crystal, space group, system, method, remark, surface energy [J/m2]
aluminum bismuth arsenide (Al2BiAs), "I-42d, no. 122", "(110) surface, Al-terminated, with BiAs beneath", r²SCAN+rVV10, -, 0.7
HfTi2Al4 intermetallic, "I4/mmm, no. 139", "(101) surface, 4.1 Å slab", r²SCAN+SOC, -, 1.9
Ta2Ni3Ru3, Pmmm, (010) surface, r²SCAN, -, 2.9
Cd2Cr3IrS8, R-3m, (10-11) surface, r²SCAN, -, 1.0
hexagonal niobium disilicide, -, (10-13) surface, r²SCAN, -, 2.3
Ag2In2GeO6, "C2/m, no. 12", "(110) surface, 9.4 Å slab", HISS, doubtful: it includes the strain energy of another functional's geometry, 1.1
GaAsS3, Cmc21, (110) surface, r²SCAN+rVV10, -, 0.3
ordered YTe0.5S0.5, "R3m, no. 160", (10-14) surface, r²SCAN+rVV10, -, 1.1
niobium rhodium boride (Nb2RhB2), "P4/mnc, no. 128", (101) surface, r²SCAN, -, 2.6
rubidium magnesium bromide (Rb6MgBr8), "Fm-3m, no. 225", (110) surface, r²SCAN, -, 0.2
Nd2Rh3Al9 intermetallic, "Cmcm, no. 63", (001) surface, PBEsol, -, 1.7
calcium aluminum arsenide (Ca3Al2As4), "C2/c, no. 15", "(10-1) surface, Al-terminated, with CaAs beneath", r²SCAN, -, 0.6